1. sapphire (Al<sub>2</sub>O<sub>3</sub>), complex of Cu in an interstitial position and substitutional Ga on the Al site: hybrid DFT (HSE06) (3+/2+) charge transition level above the VBM 0.84 eV, (3+/2+) charge transition level below the CBM 7.27 eV, (2+/1+) charge transition level above the VBM 2.78 eV, (2+/1+) charge transition level below the CBM 5.33 eV
2. low quartz (SiO<sub>2</sub>), complex of substitutional Ga on the Si site and substitutional C on the O site: hybrid DFT (HSE06) (remark: C_O–Ga_Si(+3) can rearrange into a lower defect; C_O–Ga_Si(+3) may not be converged; C_O–Ga_Si(+1) has rearranged away from the named sites; C_O–Ga_Si can rearrange into a lower defect; the host may rearrange around C_O–Ga_Si(+3)) (3+/1+) charge transition level above the VBM 1.65 eV, (3+/1+) charge transition level below the CBM 6.13 eV